Task: estimate the r²SCAN+rVV10 result for BiNb2S4 in C2.
Answer: cell volume V (42 atoms) 910.6 Å³